First-principles data

Crystal  Symmetry  Theory  Remark  Result
CaPbTi2O5S  Amm2, No. 38  SevenNet-0 (machine-learned potential)  -  volume of the conventional unit cell (Z = 2) 303.2 Å³; volume per atom 15.16 Å³
Fe2PdMn6  C2/m, No. 12  PBEsol  not the ground state; doubtful  cell volume V (Z = 2) 197.6 Å³; volume per atom 10.98 Å³
Sc2Bi2Se3  R-3m  PBE+D3(BJ)  -  conventional cell volume (hexagonal axes, Z = 3) 546.8 Å³; volume per atom 26.04 Å³
ZrIrSi  P21/m  PET-OMAD-S (machine-learned potential)  -  cell volume V 283.7 Å³; number of formula units Z 6